{"formula": "C15 GdFe₂", "xc": "r²SCAN", "shear modulus [GPa]": 27, "Young's modulus [GPa]": 74}
{"formula": "tetragonal P4 Si5 Zn1", "sg": "I4/m", "case": "wavelength: 532, thickness: 10", "xc": "GGA-PBEsol", "least plasma energy over polarisations [eV]": 6.04, "reflectance at 532 nm [%]": 76, "plasmonic quality −ε1/ε2 at 532 nm": 0.74, "lightness L*": 90, "redness a*": -2, "yellowness b*": 2}
{"formula": "orthorhombic Nb1 Rb1 S2 Se1", "sg": "Cmc2₁", "case": "gap: HSE06, wavelength: 589, thickness: 500", "xc": "r²SCAN", "computed Kane energy of the transition across the least direct gap [eV]": 0.00}
{"formula": "rhombohedral ordered Ga₁.₅Al₀.₅O₃", "sg": "R3", "xc": "r²SCAN, with polar phonons by Feynman's polaron", "mass of the electrons' large polaron [mₑ]": 0.383}
{"formula": "orthorhombic Cr1 H5 Ni1 Ti3", "sg": "Imm2", "xc": "r²SCAN", "density [g/cm³]": 4.92, "energy above competing phases [meV/atom]": 151, "cohesive energy [eV/atom]": 3.71, "states at Fermi level [per eV per atom]": 0.48}
{"formula": "Sr2H2Se", "sg": "I4/mmm", "xc": "r²SCAN", "net magnetic moment [μB/atom]": 0.00}
{"formula": "tetragonal Al2 Ga1 N3", "sg": "I4/mmm", "xc": "GGA-PBEsol", "elastic constant C33 [GPa]": 415.6, "elastic constant C44 [GPa]": 271.3, "Poisson's ratio (Hill average)": 0.190, "longitudinal speed of sound in a polycrystal [km/s]": 9.912, "transverse speed of sound in a polycrystal [km/s]": 6.135, "elastic Debye temperature [K]": 980.6}
{"formula": "rhombohedral Al1 C1 N1 Zr1", "sg": "R3m", "xc": "GGA-PBEsol", "lowest optical phonon at the zone centre (negative if imaginary) [cm⁻¹]": 166.6}
{"formula": "rhombohedral Al1 Cu2 In1 O4", "sg": "R3̄m", "xc": "GGA-PBEsol", "remark": "doubtful", "static dielectric constant": 9.6}
{"formula": "cubic B1 N1", "sg": "F4̄3m", "xc": "DFT-LDA", "mean electron effective mass [m_e]": 0.38}
{"formula": "hexagonal As1 Fe1 Zr1", "sg": "P6̄2m", "xc": "DFT-LDA", "computed band gap [eV]": 0.00}
{"formula": "cubic Al1 Mo1 Os2", "sg": "Fm3̄m", "xc": "r²SCAN", "largest atomic moment [μB]": 0.38, "magnetisation [T]": 0.00, "size of the spin polarisation at Fermi level [%]": 0.0, "lead of parallel spins over the best other order [meV per magnetic atom]": -7}
{"formula": "3C-SiC", "case": "+1.5% uniaxial strain parallel to [111]", "expt.": "unstrained SiC (3C, F-43m): band gap = 2.42 eV (indirect, cryogenic temperature)", "xc": "GW (G0W0@PBE)", "computed band gap [eV]": 2.17}
{"formula": "rhombohedral Al2 N4 Sc1 Y1", "sg": "R3̄m", "xc": "GGA-PBEsol", "mean lattice thermal conductivity at 300 K [W/(m K)]": 9.207, "lattice thermal conductivity across the c axis at 300 K [W/(m K)]": 10.11, "lattice thermal conductivity along the c axis at 300 K [W/(m K)]": 7.404, "mean lattice thermal conductivity at 300 K with a single isotope of each element [W/(m K)]": 9.208, "lowest optical phonon at the zone centre (negative if imaginary) [cm⁻¹]": 110.1}
{"formula": "orthorhombic S1 Se2 Y2", "sg": "Immm", "xc": "r²SCAN+rVV10", "formation energy [eV/atom]": -2.24}
{"formula": "trigonal Ba1 Pb3 Sn2", "sg": "P3̄m1", "xc": "r²SCAN", "net magnetic moment [μB/atom]": 0.00}